Calculated properties

Ba2Sr5B4S13 (C2/c)
functional: DFT-r2SCAN
bulk modulus: 38 GPa